First-principles data

D024 ZrPd3 (P63/mmc) by r2SCAN => nearest neighbours (Pd–Pd) 2.77 Å, nearest neighbours (Zr–Pd) 2.82 Å
CaPd2Pt3 (P6/mmm) by r2SCAN => bulk modulus 166 GPa
TiVRh6 (P4/mmm) by r2SCAN => plasma frequency 5.66 eV, rms Fermi velocity 5.41 ×10⁵ m/s, resistivity times mean free path 8.91 ×10⁻¹⁶ Ω m², lowest plasma frequency 5.20 eV, highest plasma frequency 5.87 eV, resistivity times mean free path along best axis 8.28 ×10⁻¹⁶ Ω m²
Ba2Au4GaSn3 (P-4m2) by r2SCAN => electrons per atom (filled shells, Ba 5p) 6.0, band centre from the Fermi level (filled shells, Ba 5p) -13.62 eV, electrons per atom (filled shells, Au 5d) 9.7, band centre from the Fermi level (filled shells, Au 5d) -4.82 eV, electrons per atom (filled shells, Ga 4s) 1.5, band centre from the Fermi level (filled shells, Ga 4s) -5.74 eV
CuMg2O3 (C2/m) by r2SCAN => distance to the next valence band of its spin 0.01 eV
CaAg2S2 (P-3m1) by r2SCAN => energy above hull 21 meV/atom, cohesive energy 3.78 eV/atom, density 5.13 g/cm³
FeTa2S6 (Cm) by r2SCAN+SOC (remark: The undoped crystal's own electrons and holes change the coefficient by 10 μV/K or more up to 10¹⁸ per cm³ at 900 K, and the second set's often at heavier doping and lower temperature too. Those values hang on the gap, and on giving electrons and holes the same relaxation time. r2SCAN usually makes a gap too narrow) => undoped Seebeck coefficient (best conducting, 600 K) 61 μV/K, undoped Seebeck coefficient (best conducting, 900 K) 65 μV/K, undoped Seebeck coefficient (second, 600 K) 91 μV/K, undoped Seebeck coefficient (second, 900 K) 75 μV/K, undoped Seebeck coefficient (third, 600 K) -860 μV/K, undoped Seebeck coefficient (third, 900 K) -545 μV/K
RbBe3ZnPAs2 (Pmm2) by PBEsol (remark: without LO-TO splitting) => top optical phonon 524 cm-1
Ca3Ni8Pd (R-3m) by r2SCAN+SOC => orbital moments (spins along c, Pd) 0.004 μB, orbital moments (spins along a, Pd) 0.003 μB
La5In2Ge (Pbam) by r2SCAN => electrons per atom (filled shells, La 5d) 2.1, band centre from the Fermi level (filled shells, La 5d) -1.46 eV, electrons per atom (filled shells, La 4f) 0.1, band centre from the Fermi level (filled shells, La 4f) -0.95 eV, electrons per atom (filled shells, In 5s) 1.2, band centre from the Fermi level (filled shells, In 5s) -5.19 eV
BaCaCdAs2 (Cmc2_1) by r2SCAN+rVV10 => volume 28.0 Å³/atom
SmCuCd (P-62m) by r2SCAN => phonon-limited resistivity at 300 K 39.0 μΩ cm
In4BiSb3 (I4mm), under 1 GPa by r2SCAN => lowest optical phonon at the zone centre (negative if imaginary) 34.10 cm⁻¹
BaZnPuO5 (C2/c) by r2SCAN => hole mass (along b) 12 m_e, hole mass (at 7° from [10−1]) 17 m_e, hole mass (along [101]) 34 m_e
Y2IrIn8 (P4/mmm), (100) surface, ending in Y2IrIn3 over 5 In by r2SCAN => work function 3.82 eV
PbBi4Te7 (P-3m1), electrons by HSE06+SOC => Seebeck coefficient at 900 K (doping 1e+20 per cm³) -103 μV/K
MnFe6Si (Cmmm), (001) surface plane by r2SCAN => surface energy 2.46 J/m2
N (Immm) by HSE06+D3 (remark: doubtful) => hole mass (harmonic mean over directions) 5.923 m_e
Zr9O10 (Cm) by HSE06 => calculated least direct gap 0.69 eV
SrIn2P2 (P6_3/mmc), phosphorus vacancy by r2SCAN+rVV10 with HSE06 band edges => emission width at 300 K (electron capture at charge 0) 0.29 eV
CH10AlFN2O6P2 (Cmcm), oxygen-on-fluorine antisite by r2SCAN+rVV10 with HSE06 band edges (remark: further charges may be stable) => transition level above valence band (0/-1) 2.69 eV, transition level below conduction band (0/-1) 4.64 eV
Sc2PdGa (P4/mmm) by r2SCAN (remark: metallic, and in good metals electrons carry most of the heat) => bulk over shear modulus 2.29, longitudinal sound speed 5.14 km/s, transverse sound speed 2.70 km/s, mean sound speed 3.02 km/s, Debye temperature 341 K, minimum lattice thermal conductivity 0.84 W/(m K)
K2Na2P4O12·2H2O (P-1) by r2SCAN => bulk modulus 28 GPa
Li4Mn8Fe3AlO16 (P-4m2) by r2SCAN+U => energy of formation -2.07 eV/atom
BaSr12 (I4/m) by r2SCAN => states at the Fermi level per eV per atom of its element (Ba 5d) 0.91, states at the Fermi level per eV per atom of its element (Sr 4d) 0.55
NbP2S6 (P1), at T = 300 K by r2SCAN+rVV10 => frequency below which heat is carried in 100 nm grains (50%) 53 cm-1, frequency below which heat is carried in 100 nm grains (90%) 104 cm-1
Hf2ZrPd4Sb4 (Pm), 121Sb Mössbauer spectrum by r2SCAN => mean isomer shift against InSb 1.84 mm/s
MgIn12Bi7 (R-3) by r2SCAN+rVV10 => mean Bader basin volume (Mg) 9.5 Å³, mean Bader basin volume (In) 26.3 Å³, mean Bader basin volume (Bi) 35.8 Å³
YSc2N3 (Immm), at T = 600 K by r2SCAN => lattice thermal conductivity within one 100 nm grain (a) 4.9 W/(m K), lattice thermal conductivity within one 100 nm grain (b) 3.9 W/(m K), lattice thermal conductivity within one 100 nm grain (c) 3.6 W/(m K)
HfIrZn (Cmcm) by r2SCAN => electrons per atom (filled shells, Hf 5d) 3.1, band centre from the Fermi level (filled shells, Hf 5d) -2.74 eV, electrons per atom (filled shells, Ir 5d) 8.1, band centre from the Fermi level (filled shells, Ir 5d) -3.08 eV, electrons per atom (filled shells, Zn 3d) 9.9, band centre from the Fermi level (filled shells, Zn 3d) -7.58 eV
BiCu2O4 (Fddd) by r2SCAN+U => energy of formation -0.87 eV/atom
CaLaAgSeS2 (Pnma), (213) surface by r2SCAN => surface energy 0.68 J/m2